## Cd₃SnS₃Te in Amm2
GGA-PBEsol results
cell volume V: 360.3 Å³
number of atoms in the cell: 16
volume per atom: 22.52 Å³

## Mg2VB6 in P6/mmm
r²SCAN results
conventional cell volume (9 atoms): 78.75 Å³

## ScNiCuZn in F-43m
r²SCAN-L results
volume of the conventional unit cell: 225.5 Å³
number of atoms in the cell: 16

## Ag₆AsPS₆ in R3
PET-OMat-S (machine-learned potential) results
remark: doubtful: it relaxed to a cell whose proportions differ from the given one's by over 8%
unit cell volume (hexagonal axes, 42 atoms): 941.9 Å³

## ScGa₃O₆ in Cm
GFN1-xTB (tight binding) results
volume of the unit cell: 215.3 Å³
number of formula units Z: 2

## CuSn2 in Cmmm
PET-MAD-S 1.6 (machine-learned potential) results
unit-cell volume (Z = 4): 269.0 Å³

## Rb2GeClBr5 in I4mm
GGA-PBEsol results
unit cell volume: 555.1 Å³
number of formula units Z: 2
volume per atom: 30.84 Å³

## UReB₄ in Cmmm
SevenNet-l3i5 (machine-learned potential) results
volume of the conventional unit cell: 246.9 Å³
number of atoms in the cell: 24